Q: What does r2SCAN meta-GGA give for monoclinic strontium pyrotantalate (space group C2/m, no. 12)?
A: The ratio of bulk to shear moduli (K/G) is 3.53, the P-wave velocity V_P is 4.72 km/s, the transverse wave speed c_T is 2.14 km/s, the Debye sound velocity v_D is 2.41 km/s, the Debye characteristic temperature is 275 K and the lower limit of lattice thermal conductivity is 0.73 W/m-K.

Q: What does r2SCAN+rVV10 give for monoclinic RbMgPuTe3 (space group P2_1/m, no. 11)?
A: The ΔE_f is -1.29 eV/atom.

Q: What does HSE06 hybrid DFT give for orthorhombic strontium gallium sulfide (space group Cccm, no. 66)?
A: The computed smallest direct band-gap energy E_g,dir is 3.94 eV and the computed E_g^SOC is 3.86 eV.
In experiments on SrGa2S4 (orthorhombic, Fddd), the band gap is 4.4 eV.

Q: What does PBEsol+DMFT give for hexagonal Cr4InAlC2 (space group P-6m2, no. 187)?
A: The largest long-lived d-shell local moment in the paramagnetic state is 0.414 μ_B, the maximum equal-time d-shell moment is 1.971 μ_B and the ratio of the quasiparticle effective mass to the band mass is 1.385.

Q: What does HSE06 hybrid DFT give for trigonal In2Al4N5P (space group P3m1, no. 156)?
A: The elastic Debye temperature θ_D is 538.9 K.

Task: estimate the DFT (PBEsol) result for rhombohedral Cr3N2 (space group R-3m, no. 166) (-1.6% uniaxial strain along [1-100]).
Answer: min. optical phonon freq. at Γ (imag. as negative) 179.2 cm⁻¹

Task: estimate the r2SCAN+rVV10 result for orthorhombic Y2ZrGeTe6 (space group Fdd2, no. 43).
Answer: volume 32.9 Å3/atom

Q: What does r2SCAN meta-GGA give for Cd2AsI (space group I-42d) (at 1 GPa)?
A: The min. optical phonon freq. at Γ (imag. as negative) is 25.11 cm⁻¹.

Task: estimate the r2SCAN meta-GGA result for trigonal Na14Cd2O9 (space group P-3, no. 147).
Answer: single-axis rms displacement u_rms (Na, 0 K) 0.064 angstrom, single-axis rms displacement u_rms (Cd, 0 K) 0.039 angstrom and single-axis rms displacement u_rms (O, 0 K) 0.063 angstrom

Q: What does r2SCAN meta-GGA give for orthorhombic CaScPt (space group Pnma, no. 62)?
A: The interband imaginary permittivity ε″ at 3 eV is 6.7 and the interband imaginary permittivity ε″ at 5 eV is 9.3.

Task: estimate the r2SCAN meta-GGA result for LaIrGe2 (space group Immm).
Answer: lightness (L*) 71, CIELAB red-green coordinate a* -1, yellowness (b*) -2 and chroma C* 2

Task: estimate the r2SCAN and r2SCAN+rVV10 result for monoclinic selenium disulphide (space group C2, no. 5) (remark: signs depend on the cell's orientation).
Answer: bare electronic contribution to r63 -2.47 pm/V, bare electronic contribution to r43 -1.43 pm/V, bare electronic contribution to r52 -1.65 pm/V, bare electronic contribution to r12 -1.11 pm/V, bare electronic contribution to r41 -1.31 pm/V and bare electronic contribution to r32 -1.23 pm/V